formula	space group	theory	largest spin polarisation along any direction of a current that phonons alone scatter [%]	size of the mean spin polarisation of a current that phonons alone scatter [%]	phonon-limited resistivity at 300 K along the best direction [μΩ cm]
HoMn6Ge6	No. 191	GGA-PBEsol	0.00	0.00	63.34